First-principles data

According to PET-OMat-S (machine-learned potential), La₂Ir₃CuAl₄ (P4̄m2, #115) has a lowest optical phonon at the zone centre (negative if imaginary) of 41.80 cm⁻¹.
According to r2SCAN, Y₄PdSn₈ (Pmm2, #25) has an interband ε2 (3 eV) of 15 and an interband ε2 (5 eV) of 7.6.
According to r2SCAN, TlZnPdF₆ (Imma, #74) has a hole mass (along b) of 1.0 m_e and a hole mass (along a) of 23 m_e.
According to HSE06, K₂CuSb (Cmcm, #63) has a theoretical least direct gap of 1.98 eV and a theoretical band gap with spin-orbit coupling of 1.74 eV.
At the r2SCAN level, LiBiZnF₆ (P3̄1c, #163) shows an electrons per atom (filled shells, F 2p) of 5.7 and a band centre from the valence band top (filled shells, F 2p) of -3.11 eV.
At the r2SCAN+U and HSE06 level, HfVSi₂O₇ (C2, #5) (remark: signs depend on the cell's orientation) shows a piezoelectric strain coefficient (d14) of -2.4 pC/N, a piezoelectric strain coefficient (d16) of 0.2 pC/N, a piezoelectric strain coefficient (d21) of 0.6 pC/N, a piezoelectric strain coefficient (d22) of 0.2 pC/N, a piezoelectric strain coefficient (d23) of 0.4 pC/N and a piezoelectric strain coefficient (d25) of -1.6 pC/N.
According to r2SCAN+rVV10, Sr2VS4 (Pnn2) has a field gradient Vzz (V) of 6.64 ×10²¹ V/m², a field gradient's asymmetry (V) of 0.25, a quadrupole coupling size (V) of 8.35 MHz and a highest NQR line (V) of 1.78 MHz.
At the r2SCAN+rVV10 shifted to the HSE06 gap level, Ba₃SeF₃ (R3̄, #148) shows a refractive index at long wavelengths of 2.27, an electronic permittivity of 5.15, a refractive index at 589 nm of 1.79, a birefringence at long wavelengths of 0.230, a birefringence at 589 nm of 0.338 and an onset of direct absorption at 1 per μm of 1.03 eV.
At the r2SCAN level, Y₃Zr₃NiTe₂ (P6̄2m, #189) shows a resistivity times mean free path along worst axis of 52.3 ×10⁻¹⁶ Ω m².
According to r2SCAN shifted to the HSE06 gap, CsTl₂InF₆ (R3̄m, #166) has an onset of direct absorption at 1 per μm of 5.67 eV, a theoretical onset above band gap of 0.04 eV, an onset of direct absorption at 10 per μm of 5.75 eV, a direct absorption at 589 nm of 0.00 per μm and an efficiency of an ideal solar cell 0.5 μm thick by direct absorption of 0.0 %.
According to r2SCAN + SOC, C₈H₈Br₄ (P2₁/c, #14) has a valence spin splitting of 0.00 meV, a valence spin splitting coefficient α of 0.00 eV Å, a conduction spin splitting of 0.00 meV and a conduction spin splitting coefficient α of 0.00 eV Å.
At the r2SCAN level, PbTeO₄ (C2/c, #15) shows a formation energy of -1.19 eV per atom.
According to r2SCAN+rVV10, glassy SiO₂-Al₂O₃-ZnO-BaO (23.7 mol% ZnO, 13 mol% Al₂O₃ and 12.4 mol% BaO, balance SiO₂) (remark: a learned potential made the glass; this method failed its lab check; its conductivities tend to be low) has a Allen-Feldman thermal conductivity at 300 K of 0.701 W/(m K) and a thermal diffusivity at 300 K of 0.359 mm²/s.
At the r2SCAN level, Mo₂Ga₂C (P6₃/mmc, #194) shows a plasma energy of 3.6 eV, a root mean square Fermi speed of 0.45 ×10⁶ m/s, a coupling weighted logarithmic mean phonon energy of 23 meV, a coupling weighted root mean square phonon energy of 37 meV, a lambda times mean square phonon energy of 400 meV² and a phonon energy below which half of lambda lies of 23 meV.
According to r2SCAN, the (100) facet of Al₂Ge₂O₇ (P2₁/c, #14) (O-terminated, with Al beneath) has a filled surface states above valence top of 0.30 eV and a tensile surface stress averaged over directions of 1.8 N/m.
According to strained cells' stresses (r2SCAN+rVV10), Li₂HgSiTe₄ (I4̄2m, #121) (temperature: 600, bands: hse06, carriers: electrons, doping: 19) has a longitudinal modulus, as AMSET was given it of 47 GPa.
According to r2SCAN+rVV10, Cu4AgGa (Cmmm) has a formation energy of 0.02 eV per atom.
At the Boltzmann equation in r2SCAN level, B3 ZnO (temperature: 300) shows a mean lattice thermal conductivity at 300 K by the Boltzmann equation in r2SCAN of 53.18 W/(m K), a lattice thermal conductivity in its worst direction at 300 K by the Boltzmann equation in r2SCAN of 53.18 W/(m K), a ratio of the best direction's lattice thermal conductivity to the worst's at 300 K by the Boltzmann equation in r2SCAN of 1.00, a mean width of the phonons, as a share of their frequency, at 300 K by the Boltzmann equation in r2SCAN of 0.72 % and a share of the lattice thermal conductivity that is tunnelling between modes at 300 K by the Boltzmann equation in r2SCAN of 0.50 %. Experimentally, ZnO (P63mc) has a thermal conductivity of 60 W/(m K) (ceramic, 298 K, 0.5% porosity).
According to r2SCAN, PdGaO2 (R-3m) has an elastic constant (C11) of 290 GPa, an elastic constant (C12) of 114 GPa, an elastic constant (C13) of 98.2 GPa, an elastic constant (C33) of 576 GPa, an elastic constant (C44) of 43.1 GPa and an elastic constant (C14) of 2.6 GPa.
According to r2SCAN, hexagonal Dy(OH)₃ has a field gradient Vzz (O) of 12.7 ×10²¹ V/m², a field gradient's asymmetry (O) of 0.05, a quadrupole coupling size (O) of 7.89 MHz, a highest NQR line (O) of 2.37 MHz, a field gradient Vzz (H) of 4.51 ×10²¹ V/m² and a field gradient's asymmetry (H) of 0.01.
According to r2SCAN, Zr₂Ta₃Ge₄ (P2₁/c, #14) has a shear modulus of 100 GPa and a Young's modulus of 252 GPa.
According to PBEsol, KRhS2 (P-3m1) has a lowest optical phonon at the zone centre (negative if imaginary) of 102.5 cm⁻¹.
At the r2SCAN level, Zn5Al3 (R-3m) shows an absorption of a small sphere in water (400 to 700 nm) of 5.8 μm²/μm³ and an absorption of a small sphere in water (700 to 1350 nm) of 0.82 μm²/μm³.
According to r2SCAN and r2SCAN+rVV10, δ-GaSe (P6₃mc, #186) has a largest Pockels coefficient of 0.16 pm/V, a largest n3r of 2.34 pm/V and a largest n3r over the permittivity along the field of 0.35 pm/V.